DFT results

DFT-r2SCAN predicts that NaSnVO5 [C2/c, No. 15] has a mean Bader charge (Na) of 0.90 e, a mean Bader charge (Sn) of 2.63 e, a mean Bader charge (V) of 2.29 e and a mean Bader charge (O) of -1.17 e.
DFT-r2SCAN gives Ba6Au3O [Cmc21, No. 36] a shear modulus of 8.5 GPa, a Young's modulus of 22.6 GPa, a Poisson ratio of 0.33, a density of 6.01 g/cm³, a hydrostatic bulk modulus of 22.7 GPa and a universal anisotropy index of 0.54.
r²SCAN+rVV10 predicts that Si-terminated La2SiO5(010) covered by In(101) (remark: this method failed a lab check: a work of adhesion's change between two substrates) has a work of separation of 0.500 J/m², a work of adhesion (at most twice the metal's surface energy) of 0.504 J/m² and a contact angle of 91.4 degrees.
DFT-r2SCAN gives TaMn2FeC [P4/mmm, No. 123] a unscreened plasma energy of free electrons of 3.07 eV, a least unscreened plasma energy over polarisations of 2.73 eV, a lowest plasmon of 12.72 eV, a sunlight absorbed by an opaque piece of 47 %, a daylight through a 10 nm film of 14 % and a width of hyperbolic range of 0.00 eV.